{"formula": "Ba2MgRhO6", "sg": "Fm-3m", "xc": "r2SCAN + spin-orbit coupling", "orbital moments (spins along c, O) [μB]": 0.005}
{"formula": "CaGa2Te4", "sg": "Cccm", "xc": "r2SCAN+rVV10", "calculated band gap [eV]": 0.53}
{"formula": "ZrSeS2", "sg": "P2_1/m", "case": "start: r²SCAN, carriers: holes", "xc": "G0W0 from r2SCAN, with spin-orbit coupling where it matters, averaged at 300 K", "mean hole mass by G0W0 [mₑ]": 0.50}
{"formula": "MgAl2HfO6 (magnesium aluminum hafnium oxide)", "sg": "P-3m1", "xc": "rev-vdW-DF2", "onset of strong absorption (10 per μm) [eV]": 5.082, "reflectance at 589 nm [%]": 11.20, "refractive index at 589 nm": 2.006, "extinction coefficient at 589 nm": 0.002, "refractive index at 193 nm": 1.989, "extinction coefficient at 193 nm": 0.564}
{"formula": "Ta2NbGe2 (tantalum niobium germanide)", "sg": "P4/mbm", "case": "(100)-oriented surface, 10.2 Å thin film", "xc": "vdW-DF2", "work function [eV]": 4.73}
{"formula": "calcium ferrite-type MgAl2O4", "sg": "Pnma", "case": "O self-interstitial (O_{i})", "xc": "r2SCAN with HSE06 band edges", "remark": "further charges may be stable", "zero phonon line (hole capture at charge -2) [eV]": 4.06, "relaxation energy (hole capture at charge -2) [eV]": 2.14, "mean phonon energy (hole capture at charge -2) [meV]": 64, "lower bound on the Huang Rhys factor (hole capture at charge -2)": 33.2, "classical barrier to nonradiative capture (hole capture at charge -2) [eV]": 0.43, "emission peak if radiative (hole capture at charge -2) [eV]": 1.92}
{"formula": "KAgO2 (potassium silver oxide)", "sg": "Pmmm", "case": "biaxially strained by -3% in the (001) plane, cell otherwise fixed", "xc": "PET-MAD-S 1.6 (machine-learned potential)", "energy relative to the unstrained cell [meV/atom]": 14.67, "mean in-plane stress, positive in tension [GPa]": -5.411}
{"formula": "Ba2TiO4", "sg": "I4/mmm", "case": "electrons", "xc": "HSE06 + spin-orbit coupling", "Seebeck coefficient at 600 K (doping 1e+18 per cm³) [μV/K]": -600, "Seebeck coefficient at 600 K (doping 1e+19 per cm³) [μV/K]": -402, "Seebeck coefficient at 600 K (doping 1e+20 per cm³) [μV/K]": -204, "Seebeck coefficient at 600 K (doping 1e+21 per cm³) [μV/K]": -41}
{"formula": "ZrTi2VC4 (zirconium titanium vanadium carbide)", "sg": "C2/m", "xc": "AM05", "density of states within about 0.2 eV of the Fermi level [states/eV per atom]": 0.297}
{"formula": "HgP2", "sg": "Pna21", "xc": "HSE06 + spin-orbit coupling", "undoped conductivity over relaxation time (900 K) [×10¹⁸ per Ω m s]": 8.7e-05}
{"formula": "ScZr2AgN (scandium zirconium silver nitride)", "sg": "P4/mmm", "xc": "r²SCAN", "plasma frequency [eV]": 3.38, "rms Fermi velocity [×10⁵ m/s]": 4.06, "resistivity times mean free path [×10⁻¹⁶ Ω m²]": 18.5, "lowest plasma frequency [eV]": 2.69, "highest plasma frequency [eV]": 3.68, "resistivity times mean free path along best axis [×10⁻¹⁶ Ω m²]": 16.3}
{"formula": "Ag2ZnIn2S5 (silver zinc indium sulfide)", "sg": "Cm", "case": "Zn on the In site (Zn_{In}), at (0.81, 0, 0.8), Wyckoff 2a", "xc": "HSE", "transition level above valence band (0/-1) [eV]": 0.11, "transition level below conduction band (0/-1) [eV]": 1.13}
{"formula": "Zn2AsI", "sg": "I-42d", "xc": "HSE06+D3", "magnetic moment [μB per atom]": 0.00}
{"formula": "Ga4NP3", "sg": "P3m1", "xc": "sX-LDA", "calculated band gap [eV]": 0.00}
{"formula": "SrFeVF7 (strontium iron vanadium fluoride)", "sg": "C2", "xc": "PBE+U", "magnetic moment [μB per atom]": 0.00}
{"formula": "La3AgO6 (lanthanum silver oxide)", "sg": "P2/m", "case": "La self-interstitial (La_{i})", "xc": "r2SCAN with HSE06 band edges", "remark": "further charges may be stable", "unpaired electrons (charge +3)": 0.00, "unpaired electrons (charge +2)": 1, "unpaired electrons (charge +1)": 0.00}